Computed values

crystal  space group  functional  computed band gap [eV]
orthorhombic B4 Ir3 La2 Ru2  Fmmm, orthorhombic  r2SCAN meta-GGA  0.00
orthorhombic Ag2 Cd1 Si1 Te4  Ama2, orthorhombic  HSE06 hybrid DFT  0.00
orthorhombic Ga1 Pt1 Zn1  Pnma, orthorhombic  MS2  0.00
tetragonal Ag1 F4 La1  P4/mmm, tetragonal  HSE06 hybrid DFT  4.80
tetragonal Cl2 Cs2 I2 Mg1  I4/mmm, tetragonal  DD-PBE0+SOC  5.45
In2AlAs3  Cm  HSE06 hybrid DFT  0.00
LaIrO3  Pnma  HSE06 hybrid DFT  2.30
monoclinic Ba1 Na1 Nb1 O6 Ti1  Cm, monoclinic  HSE06 hybrid DFT  3.68